DFT results

## AlLa2MnO6 in P4/mmm
HSE06 results
calculated energy band gap: 0.00 eV

## BaS3Sn2 in Pm
HSE06 results
calculated energy band gap: 1.22 eV

## Cs2K2Te4Ti in C222
DD-RSH-CAM results
calculated energy band gap: 3.75 eV

## Cu2VS4 in P-42m, +2.4% biaxial strain in the (001) plane, other dimensions held
HSE06+D3(BJ) results
calculated energy band gap: 0.00 eV

## thortveitite (O7Sc2Si2) in C2/m
DD-r²SCANH results
calculated energy band gap: 8.08 eV

## Br6FeInV in P312
r²SCAN results
remark: not the ground state; doubtful: the run may have ended in a false, metastable or unconverged electronic or spin state
calculated energy band gap: 0.00 eV

## GeLiLuPd in F-43m
LDA results
calculated energy band gap: 0.43 eV

## CsCl-type AlIr
LDA results
calculated energy band gap: 0.00 eV

## Li5AlO4 in Pmmn
HSE06 results
calculated energy band gap: 6.78 eV

## BaGeIr in P4/nmm
HSEsol results
calculated energy band gap: 0.00 eV

## Ga2Mn2Si in P-3m1, in the ferromagnetic phase
mBEEF results
calculated energy band gap: 0.00 eV

## Pd5Zn2As in Pbam
r²SCAN results
calculated energy band gap: 0.00 eV

## BrPa2Se4 in Ima2
HSE06 results
calculated energy band gap: 1.20 eV

## Ag2ZnSnS4 in Pc, +1.5% biaxial strain in the (001) plane
HISS+SOC results
calculated energy band gap: 2.41 eV

## La2O7ScTa in Imma
HSE06 results
calculated energy band gap: 5.07 eV

## ordered HfS2Br1.5Cl0.5 in P1
BEEF-vdW results
calculated energy band gap: 1.74 eV